PtIrSi (F-43m) | LDA | lowest optical phonon frequency at Γ (imaginary shown as negative): 189.5 cm^-1 | mean linear thermal expansivity at 300 K: 6.128 ppm/K | heat-capacity-weighted average of the mode Grüneisen parameters at 300 K: 1.952 | heat capacity at constant pressure (300 K): 68.34 J/(mol K) | S(298.15 K): 87.72 J/(mol K)
TiPtPd2 (P4/mmm) | r²SCAN | lowest optical phonon frequency at Γ (imaginary shown as negative): 119.5 cm^-1 | mean linear thermal expansivity at 300 K: 10.09 ppm/K | heat-capacity-weighted average of the mode Grüneisen parameters at 300 K: 2.488 | heat capacity at constant pressure (300 K): 98.00 J/(mol K) | S(298.15 K): 139.04 J/(mol K)
ordered Hf0.5Zr0.5O2 (Pmn21) | PBEsol | lowest optical phonon frequency at Γ (imaginary shown as negative): 90.05 cm^-1 | mean linear thermal expansivity at 300 K: 8.428 ppm/K | heat-capacity-weighted average of the mode Grüneisen parameters at 300 K: 2.034 | heat capacity at constant pressure (300 K): 56.61 J/(mol K) | S(298.15 K): 52.59 J/(mol K)
RhNiAl2 (Fm-3m) | r²SCAN | lowest optical phonon frequency at Γ (imaginary shown as negative): 174.9 cm^-1 | mean linear thermal expansivity at 300 K: 9.951 ppm/K | heat-capacity-weighted average of the mode Grüneisen parameters at 300 K: 1.925 | heat capacity at constant pressure (300 K): 92.28 J/(mol K) | S(298.15 K): 106.24 J/(mol K)